DFT results

When zinc-blende BP (F-43m) (-1% uniaxial strain along [110]) is calculated with WC, the calculated bandgap energy is 1.0 eV. Experimentally, unstrained BP (zinc blende, F-43m) has a band gap of 2.0 eV.

We ran r²SCAN+U on LiMnFeCl6 (Pnn2, #34) and found that its calculated bandgap energy is 1.5 eV.

When LaOsO4 (P2/c, #13) is calculated with r2SCAN, the calculated bandgap energy is 1.2 eV.

When LaTh2PS4 (Pna2_1, #33) is calculated with r²SCAN+rVV10, the calculated bandgap energy is 0.9 eV.

We ran PBEsol on Mg2HgSeTe2 (I-4m2, #119) and found that its calculated bandgap energy is 0.7 eV.

When YGa2 (P6/mmm, #191) (-2.25% biaxial strain in the (11-20) plane, other dimensions held) is calculated with optB86b-vdW, the calculated bandgap energy is 0.0 eV. Experimentally, unstrained YGa2 (C32, P6/mmm) has a band gap of 0 eV (a metal, no gap).

We ran HSE06 on CdSiSe3 (I-42d, #122) and found that its calculated bandgap energy is 2.7 eV.

We ran GW (G0W0@PBE) on BiSbSTe2 (R3m, #160) and found that its calculated bandgap energy is 0.7 eV.

We ran PBE on Pb3IF5 (P-6m2) and found that its calculated bandgap energy is 2.6 eV.

We ran PBEsol on Li2B4O7 (I4_1cd, #110) and found that its calculated bandgap energy is 5.8 eV. When it is measured, the optical gap is 7.3 eV (absorption edge).

We ran HSE06@PBE on a freestanding sheet of Ge4Te3Se and found that its calculated bandgap energy is 1.3 eV.

We ran G0W0 with spin-orbit coupling on BaHgO2 (P-31m, #162) and found that its calculated bandgap energy is 3.8 eV.

When NaNbN2 (Pna2_1, #33) is calculated with HSE06, the calculated bandgap energy is 3.4 eV.

When MgAu2O4 (P-42c, #112) is calculated with r2SCAN, the calculated bandgap energy is 1.7 eV.

We ran GW (G0W0@PBE) on CaI2 (Pnnm, #58) and found that its calculated bandgap energy is 5.5 eV. In the lab, CaI2 (P-3m1) shows a band gap of 6.0 eV.

When rock-salt LuS (Fm-3m, #225) (+0.75% biaxial strain in the (001) plane) is calculated with r2SCAN, the calculated bandgap energy is 0.0 eV.